SevenNet-0 (machine-learned potential) run on CaHf3N in R-3m finished: unit cell volume (hexagonal axes) = 291.5 Å³, number of formula units Z = 3
DFT-r2SCAN run on SrPtGe in P213 finished: unit cell volume = 291.0 Å³, number of formula units Z = 4
r²SCAN+rVV10 run on rhombohedral bismuth iodide finished: unit cell volume (hexagonal axes) = 1030 Å³, number of atoms in the cell = 24
r²SCAN+rVV10 run on Co3Cu in I4/mmm finished: volume of the unit cell = 87.26 Å³, number of atoms in the cell = 8, volume per atom = 10.91 Å³
MACE-MPA-0 (machine-learned potential) run on Hf3TiIn in Imm2 finished: unit cell volume (10 atoms) = 212.4 Å³, volume per atom = 21.24 Å³
r²SCAN+U run on Na4LiV3O8 in C2/m finished: volume of the conventional unit cell (32 atoms) = 323.8 Å³, volume per atom = 10.12 Å³
DFT-r2SCAN run on KNbF3 in Pm-3m finished: cell volume = 83.05 Å³, number of atoms in the cell = 5
DFT-r2SCAN run on SrAu2InGa in I-4m2 finished: volume of the unit cell = 233.2 Å³, number of atoms in the cell = 10, volume per atom = 23.32 Å³
HSE06+D3 run on chalcopyrite InGaP2 in I-42d finished: volume of the conventional unit cell = 353.1 Å³, number of formula units Z = 4, volume per atom = 22.07 Å³
DFT-r2SCAN run on KNa9In2O8 in Pnma finished: volume of the conventional unit cell = 1175 Å³, number of formula units Z = 4
DFT-r2SCAN run on Na3Sr3Cd in Imm2 finished: cell volume (Z = 2) = 589.4 Å³, volume per atom = 42.10 Å³
DFT-r2SCAN run on CuIn2GeO6 in Pna21 finished: cell volume (40 atoms) = 491.6 Å³